* monoclinic As₂S₃ (P2₁/m): HSE06 hybrid DFT computed bandgap 1.3 eV; vs experimental value: As2S3 (amorphous): optical gap 2.32 eV (300 K, liquid quenched)
* orthorhombic ordered BaZn₂Al₀.₅Ga₀.₅In (Amm2): PET-MAD-S 1.6 (machine-learned potential) lowest zone-center optical phonon frequency (negative if imaginary) 26.34 1/cm
* pyrite-type CdSe2 (Pa-3), temperature: 600, bands: hse06, carriers: holes, doping: 19: AMSET without the carriers' screening of phonons (r²SCAN's bands fitted to HSE06's, with spin-orbit coupling) hole mobility at 600 K (AMSET) 21 cm²/Vs, μh (AMSET, 600 K, second-best axis) 21 cm²/Vs, POP share of the total hole scattering rate at 600 K (pure crystal) 97 %, hole POP scattering rate at 600 K (undoped crystal) 167.8 per ps, hole mobility at p = 10¹⁹ cm⁻³ and 600 K (AMSET) 19 cm²/Vs, AMSET-predicted p-type electrical conductivity at a carrier density of 10¹⁹ cm⁻³ and T = 600 K 31 S/cm
* hexagonal FrScS₂ (P6₃/mmc), with the lattice vectors of FrScSe₂: DFT (PBEsol) lowest zone-center optical phonon frequency (negative if imaginary) 28.59 1/cm, orientationally averaged electronic relative permittivity εr,∞ 6.053, zero-frequency electronic refractive index (directional average) 2.460, extraordinary minus ordinary refractive index -0.169